DFT results

crystal; space group; theory; result
Ti3KON3; P4/nmm; DFT-r2SCAN; "crystal density 3.93 g/cm^3; energy above the lowest-energy combination of other phases 96 meV per atom; atomization energy per atom 5.92 eV per atom; total DOS at the Fermi energy 0.38 per eV per atom"
calcium-ferrite-type Ga2CaO4; -; DFT-r2SCAN; "donor level depth E_C − E_D (hydrogenic model) 26.77 meV; effective donor Bohr radius a_D 18.6 Å; total (electronic + ionic) dielectric constant ε_0 for screening of a point charge 14.4"